First-principles data

1. Na3Pm2B3O9 in Amm2, #38: r2SCAN shifted to the HSE06 gap (remark: 4f levels left out) photon energy at which the direct absorption coefficient reaches 1 μm⁻¹ 6.13 eV, calculated absorption onset energy minus bandgap 0.61 eV, photon energy at which the direct absorption coefficient reaches 10 μm⁻¹ 7.25 eV, α_dir(589 nm) 0.00 per μm, theoretical maximum power conversion efficiency of a 0.5 μm thick solar cell from direct absorption 0.0 %
2. NpTl3Cl6 in P21/c, #14: r2SCAN+rVV10 shifted to the HSE06 gap photon energy at which the direct absorption coefficient reaches 1 μm⁻¹ 3.46 eV, calculated absorption onset energy minus bandgap 0.24 eV, photon energy at which the direct absorption coefficient reaches 10 μm⁻¹ 4.58 eV, α_dir(589 nm) 0.00 per μm, theoretical maximum power conversion efficiency of a 0.5 μm thick solar cell from direct absorption 1.3 %
3. K2LaPrS4 in P2/m: r2SCAN+rVV10 shifted to the HSE06 gap (remark: 4f levels left out) photon energy at which the direct absorption coefficient reaches 1 μm⁻¹ 3.59 eV, calculated absorption onset energy minus bandgap 0.31 eV, photon energy at which the direct absorption coefficient reaches 10 μm⁻¹ 3.74 eV, α_dir(589 nm) 0.00 per μm, theoretical maximum power conversion efficiency of a 0.5 μm thick solar cell from direct absorption 1.0 %
4. C10H8N8 in P-1, #2: r2SCAN+rVV10 shifted to the HSE06 gap photon energy at which the direct absorption coefficient reaches 1 μm⁻¹ 3.70 eV, calculated absorption onset energy minus bandgap 0.05 eV, photon energy at which the direct absorption coefficient reaches 10 μm⁻¹ 3.77 eV, α_dir(589 nm) 0.00 per μm, theoretical maximum power conversion efficiency of a 0.5 μm thick solar cell from direct absorption 0.6 %
5. LiTl2AsBr6 in R-3: r2SCAN+rVV10 shifted to the HSE06 gap photon energy at which the direct absorption coefficient reaches 1 μm⁻¹ 3.54 eV, calculated absorption onset energy minus bandgap 0.32 eV, photon energy at which the direct absorption coefficient reaches 10 μm⁻¹ 3.57 eV, α_dir(589 nm) 0.00 per μm, theoretical maximum power conversion efficiency of a 0.5 μm thick solar cell from direct absorption 1.0 %
6. FeTa3P6O24 in R3, #146: r2SCAN+U shifted to the HSE06 gap photon energy at which the direct absorption coefficient reaches 1 μm⁻¹ 4.62 eV, calculated absorption onset energy minus bandgap 0.04 eV, photon energy at which the direct absorption coefficient reaches 10 μm⁻¹ 4.87 eV, α_dir(589 nm) 0.00 per μm, theoretical maximum power conversion efficiency of a 0.5 μm thick solar cell from direct absorption 0.0 %
7. C7H16N8O4S2 in C2, #5: r2SCAN+rVV10 shifted to the HSE06 gap photon energy at which the direct absorption coefficient reaches 1 μm⁻¹ 4.32 eV, calculated absorption onset energy minus bandgap 0.00 eV, photon energy at which the direct absorption coefficient reaches 10 μm⁻¹ 4.56 eV, α_dir(589 nm) 0.00 per μm, theoretical maximum power conversion efficiency of a 0.5 μm thick solar cell from direct absorption 0.0 %
8. CdLi2I4 in I-4, #82: r2SCAN shifted to the HSE06 gap with spin–orbit coupling photon energy at which the direct absorption coefficient reaches 1 μm⁻¹ 3.68 eV, calculated absorption onset energy minus bandgap 0.03 eV, photon energy at which the direct absorption coefficient reaches 10 μm⁻¹ 4.30 eV, α_dir(589 nm) 0.00 per μm, theoretical maximum power conversion efficiency of a 0.5 μm thick solar cell from direct absorption 0.6 %
9. ZnBeGe2N4 in I-4: r2SCAN shifted to the HSE06 gap photon energy at which the direct absorption coefficient reaches 1 μm⁻¹ 3.85 eV, calculated absorption onset energy minus bandgap 0.03 eV, photon energy at which the direct absorption coefficient reaches 10 μm⁻¹ 4.78 eV, α_dir(589 nm) 0.00 per μm, theoretical maximum power conversion efficiency of a 0.5 μm thick solar cell from direct absorption 0.2 %
10. C6H14Cl3N2NaO8 in P-1: r2SCAN+rVV10 shifted to the HSE06 gap photon energy at which the direct absorption coefficient reaches 1 μm⁻¹ 4.47 eV, calculated absorption onset energy minus bandgap 0.03 eV, photon energy at which the direct absorption coefficient reaches 10 μm⁻¹ 4.59 eV, α_dir(589 nm) 0.00 per μm, theoretical maximum power conversion efficiency of a 0.5 μm thick solar cell from direct absorption 0.0 %
11. CrOF3 (chromium oxide trifluoride) in P41, #76: r2SCAN+U shifted to the HSE06 gap photon energy at which the direct absorption coefficient reaches 1 μm⁻¹ 4.05 eV, calculated absorption onset energy minus bandgap 0.11 eV, photon energy at which the direct absorption coefficient reaches 10 μm⁻¹ 4.14 eV, α_dir(589 nm) 0.00 per μm, theoretical maximum power conversion efficiency of a 0.5 μm thick solar cell from direct absorption 0.0 %
12. KCdAu3(CN)6 in P312: r2SCAN shifted to the HSE06 gap photon energy at which the direct absorption coefficient reaches 1 μm⁻¹ 2.97 eV, calculated absorption onset energy minus bandgap 0.00 eV, photon energy at which the direct absorption coefficient reaches 10 μm⁻¹ 3.15 eV, α_dir(589 nm) 0.00 per μm, theoretical maximum power conversion efficiency of a 0.5 μm thick solar cell from direct absorption 4.9 %
13. PSF3 (thiophosphoryl trifluoride) in P21/c, #14: r2SCAN+rVV10 shifted to the HSE06 gap photon energy at which the direct absorption coefficient reaches 1 μm⁻¹ 6.34 eV, calculated absorption onset energy minus bandgap 0.12 eV, photon energy at which the direct absorption coefficient reaches 10 μm⁻¹ 7.00 eV, α_dir(589 nm) 0.00 per μm, theoretical maximum power conversion efficiency of a 0.5 μm thick solar cell from direct absorption 0.0 %
14. BaGeN2 in Cmce: r2SCAN shifted to the HSE06 gap photon energy at which the direct absorption coefficient reaches 1 μm⁻¹ 3.84 eV, calculated absorption onset energy minus bandgap 0.43 eV, photon energy at which the direct absorption coefficient reaches 10 μm⁻¹ 4.32 eV, α_dir(589 nm) 0.00 per μm, theoretical maximum power conversion efficiency of a 0.5 μm thick solar cell from direct absorption 0.2 %
15. KNF6 in R-3m, #166: r2SCAN shifted to the HSE06 gap photon energy at which the direct absorption coefficient reaches 1 μm⁻¹ 5.03 eV, calculated absorption onset energy minus bandgap 0.70 eV, photon energy at which the direct absorption coefficient reaches 10 μm⁻¹ 5.64 eV, α_dir(589 nm) 0.00 per μm, theoretical maximum power conversion efficiency of a 0.5 μm thick solar cell from direct absorption 0.0 %
16. TeSeO4 in Cc, #9: r2SCAN shifted to the HSE06 gap photon energy at which the direct absorption coefficient reaches 1 μm⁻¹ 4.31 eV, calculated absorption onset energy minus bandgap 0.12 eV, photon energy at which the direct absorption coefficient reaches 10 μm⁻¹ 4.32 eV, α_dir(589 nm) 0.00 per μm, theoretical maximum power conversion efficiency of a 0.5 μm thick solar cell from direct absorption 0.0 %
17. ThBaRb2O4 in P2/m, #10: r2SCAN shifted to the HSE06 gap photon energy at which the direct absorption coefficient reaches 1 μm⁻¹ 4.53 eV, calculated absorption onset energy minus bandgap 0.45 eV, photon energy at which the direct absorption coefficient reaches 10 μm⁻¹ 5.34 eV, α_dir(589 nm) 0.00 per μm, theoretical maximum power conversion efficiency of a 0.5 μm thick solar cell from direct absorption 0.0 %
18. C10H16N4O5 in C2/c, #15: r2SCAN+rVV10 shifted to the HSE06 gap photon energy at which the direct absorption coefficient reaches 1 μm⁻¹ 5.05 eV, calculated absorption onset energy minus bandgap 0.13 eV, photon energy at which the direct absorption coefficient reaches 10 μm⁻¹ 5.85 eV, α_dir(589 nm) 0.00 per μm, theoretical maximum power conversion efficiency of a 0.5 μm thick solar cell from direct absorption 0.0 %
19. AgXeF9 in I4/m, #87: r2SCAN+rVV10 shifted to the HSE06 gap photon energy at which the direct absorption coefficient reaches 1 μm⁻¹ 4.05 eV, calculated absorption onset energy minus bandgap 0.48 eV, photon energy at which the direct absorption coefficient reaches 10 μm⁻¹ 4.93 eV, α_dir(589 nm) 0.00 per μm, theoretical maximum power conversion efficiency of a 0.5 μm thick solar cell from direct absorption 0.2 %
20. Li5PaS5 in C2/m: r2SCAN shifted to the HSE06 gap photon energy at which the direct absorption coefficient reaches 1 μm⁻¹ 3.04 eV, calculated absorption onset energy minus bandgap 0.02 eV, photon energy at which the direct absorption coefficient reaches 10 μm⁻¹ 3.13 eV, α_dir(589 nm) 0.00 per μm, theoretical maximum power conversion efficiency of a 0.5 μm thick solar cell from direct absorption 4.1 %
21. PbTl2P2O7 in R32, #155: r2SCAN shifted to the HSE06 gap with spin–orbit coupling photon energy at which the direct absorption coefficient reaches 1 μm⁻¹ 4.03 eV, calculated absorption onset energy minus bandgap 0.67 eV, photon energy at which the direct absorption coefficient reaches 10 μm⁻¹ 4.43 eV, α_dir(589 nm) 0.00 per μm, theoretical maximum power conversion efficiency of a 0.5 μm thick solar cell from direct absorption 0.0 %
22. PbSrBa2S4 in Imma, #74: r2SCAN+rVV10 shifted to the HSE06 gap photon energy at which the direct absorption coefficient reaches 1 μm⁻¹ 3.31 eV, calculated absorption onset energy minus bandgap 0.42 eV, photon energy at which the direct absorption coefficient reaches 10 μm⁻¹ 3.83 eV, α_dir(589 nm) 0.00 per μm, theoretical maximum power conversion efficiency of a 0.5 μm thick solar cell from direct absorption 1.9 %
23. FrNa2F3 in I4/mmm: r2SCAN shifted to the HSE06 gap photon energy at which the direct absorption coefficient reaches 1 μm⁻¹ 7.53 eV, calculated absorption onset energy minus bandgap 0.22 eV, photon energy at which the direct absorption coefficient reaches 10 μm⁻¹ 8.35 eV, α_dir(589 nm) 0.00 per μm, theoretical maximum power conversion efficiency of a 0.5 μm thick solar cell from direct absorption 0.0 %
24. CaRb2Si4O10 in P-1, #2: r2SCAN shifted to the HSE06 gap photon energy at which the direct absorption coefficient reaches 1 μm⁻¹ 6.55 eV, calculated absorption onset energy minus bandgap 0.50 eV, photon energy at which the direct absorption coefficient reaches 10 μm⁻¹ 8.19 eV, α_dir(589 nm) 0.00 per μm, theoretical maximum power conversion efficiency of a 0.5 μm thick solar cell from direct absorption 0.0 %